Simulation summary

Formula	Symmetry	Functional	Result
ScPdGa	Pnma	r2SCAN	λep 0.63; share of the total EPC constant due to the three lowest-frequency phonon branches 47 %; critical temperature for superconductivity 1.5 K; Tc (anisotropic) 1.6 K; Tc (McMillan) 1.8 K; Allen–Dynes Tc 1.9 K
Ir3Si	I4/mcm	r2SCAN	λep 0.51; share of the total EPC constant due to the three lowest-frequency phonon branches 16 %; critical temperature for superconductivity 1.3 K; Tc (anisotropic) 1.4 K; Tc (McMillan) 1.5 K; Allen–Dynes Tc 1.5 K
L12 Ni3Si	-	r2SCAN	λep 0.13; share of the total EPC constant due to the three lowest-frequency phonon branches 53 %; critical temperature for superconductivity 0.00 K; Tc (anisotropic) 0.00 K; phonon-enhanced Sommerfeld coefficient 6.2 mJ/(K² mol of formula units); N_↑(EF) + N_↓(EF) 0.59 per eV per atom
Sc6SiSe5	C2/m	r2SCAN	λep 0.30; share of the total EPC constant due to the three lowest-frequency phonon branches 12 %; critical temperature for superconductivity 0.00 K; Tc (anisotropic) 0.00 K; phonon-enhanced Sommerfeld coefficient 19 mJ/(K² mol of formula units); N_↑(EF) + N_↓(EF) 0.51 per eV per atom
La2Ru3RhSi4	P-4m2	r2SCAN	λep 0.29; share of the total EPC constant due to the three lowest-frequency phonon branches 17 %; critical temperature for superconductivity 0.00 K; Tc (anisotropic) 0.00 K; phonon-enhanced Sommerfeld coefficient 13 mJ/(K² mol of formula units); N_↑(EF) + N_↓(EF) 0.42 per eV per atom
CaPdSi	P21/c	r2SCAN	λep 0.53; share of the total EPC constant due to the three lowest-frequency phonon branches 28 %; critical temperature for superconductivity 1.3 K; Tc (anisotropic) 1.4 K; Tc (McMillan) 1.5 K; Allen–Dynes Tc 1.5 K
CuAl	Cmcm	r2SCAN	λep 0.31; share of the total EPC constant due to the three lowest-frequency phonon branches 49 %; critical temperature for superconductivity 0.00 K; Tc (anisotropic) 0.00 K; phonon-enhanced Sommerfeld coefficient 1.5 mJ/(K² mol of formula units); N_↑(EF) + N_↓(EF) 0.24 per eV per atom
Sr7Bi3O2	I4/mmm	PBEsol with spin–orbit coupling	λep 0.28; share of the total EPC constant due to the three lowest-frequency phonon branches 18 %; critical temperature for superconductivity 0.00 K; Tc (anisotropic) 0.00 K; phonon-enhanced Sommerfeld coefficient 14 mJ/(K² mol of formula units); N_↑(EF) + N_↓(EF) 0.37 per eV per atom
Nb10Ge7	P-31m	r2SCAN	λep 0.53; share of the total EPC constant due to the three lowest-frequency phonon branches 12 %; critical temperature for superconductivity 1.8 K; Tc (anisotropic) 1.8 K; Tc (McMillan) 2.0 K; Allen–Dynes Tc 2.0 K
SmCuSn	P63mc	r2SCAN	λep 0.09; share of the total EPC constant due to the three lowest-frequency phonon branches 21 %; Tc (superconducting, no 4f moments) 0.00 K; superconducting critical temperature Tc in anisotropic theory with 4f magnetism ignored 0.00 K; phonon-enhanced Sommerfeld coefficient 0.99 mJ/(K² mol of formula units); N_↑(EF) + N_↓(EF) 0.13 per eV per atom
Y2NiZn	P21/m	r2SCAN	λep 0.55; share of the total EPC constant due to the three lowest-frequency phonon branches 34 %; critical temperature for superconductivity 1.3 K; Tc (anisotropic) 1.4 K; Tc (McMillan) 1.5 K; Allen–Dynes Tc 1.5 K
Sc3RuPt2Ga3	P-62m	r2SCAN	λep 0.49; share of the total EPC constant due to the three lowest-frequency phonon branches 24 %; critical temperature for superconductivity 0.94 K; Tc (anisotropic) 1.2 K; Tc (McMillan) 1.1 K; Allen–Dynes Tc 1.1 K
Pd3In	Pm-3m	r2SCAN	λep 0.25; share of the total EPC constant due to the three lowest-frequency phonon branches 56 %; critical temperature for superconductivity 0.00 K; Tc (anisotropic) 0.00 K; phonon-enhanced Sommerfeld coefficient 8.8 mJ/(K² mol of formula units); N_↑(EF) + N_↓(EF) 0.74 per eV per atom
Zr6Ni16Ge7	Fm-3m	r2SCAN	λep 0.24; share of the total EPC constant due to the three lowest-frequency phonon branches 4 %; critical temperature for superconductivity 0.00 K; Tc (anisotropic) 0.00 K; phonon-enhanced Sommerfeld coefficient 42 mJ/(K² mol of formula units); N_↑(EF) + N_↓(EF) 0.50 per eV per atom
YPdAuSi2	I-4m2	r2SCAN	λep 0.34; share of the total EPC constant due to the three lowest-frequency phonon branches 25 %; critical temperature for superconductivity 0.00 K; Tc (anisotropic) 0.00 K; phonon-enhanced Sommerfeld coefficient 4.7 mJ/(K² mol of formula units); N_↑(EF) + N_↓(EF) 0.30 per eV per atom
Li3Hg	Fm-3m	r2SCAN	λep 0.82; share of the total EPC constant due to the three lowest-frequency phonon branches 68 %; critical temperature for superconductivity 2.6 K; Tc (anisotropic) 2.8 K; Tc (McMillan) 3.3 K; Allen–Dynes Tc 3.5 K
Nb3AlC2	P63/mmc	r2SCAN	λep 0.40; share of the total EPC constant due to the three lowest-frequency phonon branches 15 %; critical temperature for superconductivity 0.55 K; Tc (anisotropic) 0.63 K; Tc (McMillan) 0.68 K; Allen–Dynes Tc 0.70 K
Y3ZrN4	Cmmm	r2SCAN	λep 0.34; share of the total EPC constant due to the three lowest-frequency phonon branches 9 %; critical temperature for superconductivity 0.16 K; Tc (anisotropic) 0.71 K; Tc (McMillan) 0.18 K; Allen–Dynes Tc 0.18 K
BaIr2B2	I4/mmm	r2SCAN	λep 0.30; share of the total EPC constant due to the three lowest-frequency phonon branches 21 %; critical temperature for superconductivity 0.00 K; Tc (anisotropic) 0.12 K; phonon-enhanced Sommerfeld coefficient 3.4 mJ/(K² mol of formula units); N_↑(EF) + N_↓(EF) 0.22 per eV per atom
Mg3Pd	P63cm	r2SCAN	λep 0.35; share of the total EPC constant due to the three lowest-frequency phonon branches 21 %; critical temperature for superconductivity 0.00 K; Tc (anisotropic) 0.00 K; phonon-enhanced Sommerfeld coefficient 5.4 mJ/(K² mol of formula units); N_↑(EF) + N_↓(EF) 0.42 per eV per atom
Sn2Se3	P-3m1	PBEsol with spin–orbit coupling	λep 0.72; share of the total EPC constant due to the three lowest-frequency phonon branches 42 %; critical temperature for superconductivity 2.7 K; Tc (anisotropic) 3.0 K; Tc (McMillan) 3.0 K; Allen–Dynes Tc 3.1 K
Ni8Ge2B3	Pmmn	PBEsol	λep 0.16; share of the total EPC constant due to the three lowest-frequency phonon branches 13 %; critical temperature for superconductivity 0.00 K; Tc (anisotropic) 0.00 K; phonon-enhanced Sommerfeld coefficient 8.5 mJ/(K² mol of formula units); N_↑(EF) + N_↓(EF) 0.24 per eV per atom
Ti2BN	Cmcm	r2SCAN	λep 0.37; share of the total EPC constant due to the three lowest-frequency phonon branches 32 %; critical temperature for superconductivity 0.33 K; Tc (anisotropic) 2.0 K; Tc (McMillan) 0.39 K; Allen–Dynes Tc 0.39 K
Fe5Ir	Cmmm	PBEsol	EPC constant λ for minority-spin electrons 0.34; transport EPC parameter in the minority spin channel 0.35